Sr<sub>2</sub>SbI (space group #166) was studied in DFT-r2SCAN, where its hole eff. mass (directional harmonic avg.) equals 0.578 m_0, its G<sub>VRH</sub> equals 14.58 GPa, its Young's modulus (Voigt–Reuss–Hill average) equals 36.38 GPa, its elastic stiffness constant C<sub>11</sub> equals 48.67 GPa and its elastic stiffness constant C<sub>12</sub> equals 15.16 GPa.
Within PBEsol+D3(BJ), AuCdI<sub>3</sub> (space group #12) (remark: doubtful) is found to have a hole eff. mass (directional harmonic avg.) of 1.149 m_0.
FrCdI<sub>3</sub> (space group #12) was studied in MS1, where its hole eff. mass (directional harmonic avg.) equals 1.090 m_0.
Y<sub>3</sub>GaO<sub>6</sub> (space group #36) was studied in DFT-r2SCAN (remark: doubtful), where its hole eff. mass (directional harmonic avg.) equals 1.901 m_0.